Computed values

crystal, symmetry, lab value, method, formation energy from the elements [eV/atom]
Cr5B2P, I4/mcm, -, DFT-r2SCAN, -0.4
ZnCaSrF₆, No. 163, -, DFT-r2SCAN, -3.6
BaSb₃, No. 12, -, DFT-r2SCAN, -0.7
thiospinel Ti₂CuS₄, No. 227, -, DFT-r2SCAN, -1.4
wurtzite BeO, -, "formation enthalpy -610.9 kJ/mol (hexagonal, 293 K)", optB86b-vdW, -2.9
Cu3Au-type Cu₃Pd, -, -, revPBE+D3, -0.1
Co7Ni2, P-31m, -, DFT-r2SCAN, 0.0
Au₂Rh₃Ba₈, No. 12, -, DFT-r2SCAN, -0.4
OsW₂N, No. 187, -, DFT-r2SCAN, -0.3
BaSrAg2O4, I4/mmm, -, DFT-r2SCAN, -1.6
PaGeMoO6, P-31c, -, r2SCAN+U, -2.6
GaLiGeO₄, No. 91, -, DFT-r2SCAN, -2.1
Ca5Pa3N8, R-3m, -, DFT-r2SCAN, -1.6
AlNi₄U, No. 216, -, DFT-r2SCAN, -0.3
YBiTe3, R3m, -, r2SCAN+D4, -1.0
V₁₀Ca₃O₂₅, No. 1, -, r2SCAN+U, -2.6